Task: estimate the r2SCAN+rVV10 result for AgBiTe2 (space group R-3m).
Answer: unit-cell volume (hexagonal axes) 349.6 Å³ and number of atoms in the cell 12

Task: estimate the PET-OMAD-S (machine-learned potential) result for Al2InTlRh8Sc4 (space group I4/mmm, tetragonal).
Answer: volume of the unit cell (Z = 2) 493.0 Å³

Q: What does PET-OMat-S (machine-learned potential) give for Au2AgSn (space group P-6m2)?
A: The unit-cell volume is 89.89 Å³ and the number of atoms in the cell is 4.

Task: estimate the DFT-r2SCAN result for Nb5MoSb2 (space group P42/mcm).
Answer: cell volume 288.2 Å³ and number of formula units Z 2

Q: What does r2SCAN+D3(BJ) give for TiZrSe4 (space group P2/m, monoclinic)?
A: The unit cell volume is 142.0 Å³, the number of formula units Z is 1 and the volume per atom is 23.67 Å³.

Q: What does DFT-PBEsol give for Rh2CaSrGe2 (space group P4mm, tetragonal)?
A: The unit cell volume is 127.1 Å³, the number of formula units Z is 1 and the volume per atom is 21.19 Å³.

Task: estimate the SevenNet-0 (machine-learned potential) result for Bi3Se3O (space group P6_3/m, hexagonal).
Answer: volume of the conventional unit cell (14 atoms) 400.2 Å³

Q: What does mBEEF give for TiLaSi (space group P4/nmm, tetragonal)?
A: The cell volume (6 atoms) is 134.5 Å³.